crystal & symmetry & case & functional & remark & result & expt. \\
\hline
PdSe$_2$I$_6$ & No. 2 & - & r²SCAN+rVV10 & - & number of 4d electrons per palladium atom in filled states 9.1; band center ε_4d − E$_{VBM}$ of occupied Pd states -2.43 eV; number of 4p electrons per selenium atom in filled states 4.0; band center ε_4p − E$_{VBM}$ of occupied Se states -3.75 eV; number of 5p electrons per iodine atom in filled states 5.1; band center ε_5p − E$_{VBM}$ of occupied I states -2.10 eV & - \\
PbSn$_2$ZnTe$_4$ & No. 99 & - & DFT (LDA) & - & mean density of states in a window of roughly ±0.2 eV centred on E$_F$ 0.200 states/eV per atom & - \\
Zr$_2$Sn & No. 194 & - & MS2 & doubtful & mean density of states in a window of roughly ±0.2 eV centred on E$_F$ 0.361 states/eV per atom & - \\
zinc-blende MnSe & F-43m & at 300 K & DFT-r2SCAN & - & median mean free path of heat carriers 170 nm; median phonon group velocity (heat-carrying modes) 2.0 km s⁻¹; median lifetime of heat-carrying phonons 77 ps & - \\
Ni$_3$Ga$_7$ & No. 229 & - & DFT-r2SCAN & - & interband ε$_2$ at 3 eV 21; interband ε$_2$ at 5 eV 9.9 & - \\
Sc$_5$Ge$_3$ & No. 193 & - & HSEsol & - & a 7.868 Å; length of lattice vector c 5.837 Å & a = 7.939, c = 5.883 Å (Mn5Si3 type, x-ray diffraction) \\
Ca$_2$Pt$_3$Si & No. 166 & - & DFT-r2SCAN & - & interband ε$_2$ at 0.5 eV 70; interband ε$_2$ at 0.75 eV 52; interband ε$_2$ at 1 eV 35; interband ε$_2$ at 1.25 eV 27; interband ε$_2$ at 1.5 eV 20; interband ε$_2$ at 2 eV 15 & - \\
MgNi$_6$Ge$_6$ & No. 191 & - & DFT-r2SCAN & metallic, and in good metals electrons carry most of the heat & bulk modulus divided by modulus of rigidity 2.55; longitudinal speed of sound 5.40 km s⁻¹; shear wave velocity 2.74 km s⁻¹; mean acoustic wave velocity 3.07 km s⁻¹; Θ$_D$ 387 K; κ$_{ph}$,min 1.1 W/m-K & - \\
AlSnO$_3$ & No. 162 & - & DFT-r2SCAN & - & modulus of rigidity 50 GPa; Young's modulus 131 GPa & - \\
Cs$_3$Nb$_5$O$_{14}$ & No. 157 & - & r²SCAN shifted to the HSE06 gap & - & refractive index at 589 nm (E ⊥ c) 1.88; c-axis refractive index at 589 nm 1.89 & - \\
WTe$_2$/WSi$_2$N$_4$ heterobilayer & - & - & r²SCAN+rVV10 with HSE06 band edges & this method failed a lab check: barrier for holes & E$_v$(bottom layer) - E$_v$(top layer) -1.024 eV & - \\
GaVO$_4$ & No. 12 & substitutional molybdenum on the vanadium site & DD-RSH-CAM & further charges may be stable & (0/+) level relative to the valence band maximum 2.58 eV; (0/+) level's depth below the conduction band minimum 2.25 eV & - \\
cubic Y$_2$O$_3$ & - & substitutional silicon on the yttrium site neighboring a vacancy on the oxygen sublattice & PBE0 & some electrons of Si_Y(-2) may be the host's own & binding energy of the complex ((Si$_{Y}$–V$_{O}$)$^{3-}$ formed from Si$_{Y}^{2-}$ + V$_{O}^{-}$, positive means attraction) 1.57 eV & - \\
CoNb$_2$(P$_2$O$_7$)$_3$ & No. 14 & - & PET-OMat corrected by r²SCAN+U, by heating in classical dynamics & - & temperature of the first symmetry change of the time-averaged structure in molecular dynamics with a DFT-corrected potential 262 K & - \\
MnFe2Si & Fm-3m & +1.5% uniaxial strain along [001] & AM05 & - & mean density of states in a window of roughly ±0.2 eV centred on E$_F$ 0.976 states/eV per atom; mean Fermi speed 1.342 10⁵ m/s; spin polarization around the Fermi energy 97.20 %; largest local spin magnetic moment μ$_{spin}$ 2.445 μB; E(ε) − E(0) 0.429 meV/atom; σ$_{uniaxial}$ (tensile > 0) 1.298 GPa & - \\
ε-Ag$_3$Sn(010) & - & terminated by half a layer of AgSn, with 2 Ag beneath & DFT-r2SCAN & - & surface relaxation Δz of the outer Ag atoms (relative to the slab center, outward positive) -0.23 Å; surface relaxation Δz of the outer Sn atoms (relative to the slab center, outward positive) -0.05 Å & - \\